Crystal  Space group  System  Method  Remark  m_e* [m_e]
CaNbNO2  I4cm, No. 108  -  PBEsol  doubtful  0.56
erbium manganite (ErMnO3)  P63cm, No. 185  -  r2SCAN+U  -  1.00
C12H17NO4S  P21, No. 4  -  r2SCAN+rVV10  -  6.40
Cs2CdO2  I4/mmm, No. 139  -  r2SCAN  -  0.67
Na8GeSi6O18  R-3m  -  r2SCAN  -  0.49
FrAuSe2  P4/mbm, No. 127  -  r2SCAN+rVV10  -  0.58
Sr2CaWO6  Pmmn, No. 59  -  r2SCAN  -  1.10
Sb7O5F11  C2, No. 5  P = 5 GPa  r2SCAN  -  1.18
Li5Ni5Sn2O12  C2, No. 5  -  r2SCAN+U  -  5.80
MgAl2Br8  C2/c, No. 15  -  r2SCAN+rVV10  -  0.38
MnGe2Br6  C2/m  -  r2SCAN+U+rVV10  -  0.50
MgZn6S6Se  R3m  +2% biaxial strain in the (0001) plane  r2SCAN  -  0.19
C2N2Te3  Pnma  -  rVV10  -  0.64
PbZn(SeO4)2  R-3, No. 148  -  r2SCAN  -  0.64
vacancy-ordered double perovskite thallium zirconium chloride  -  -  r2SCAN+rVV10  -  2.20
BaSb2Te4  Cmcm, No. 63  -  r2SCAN+rVV10  -  0.19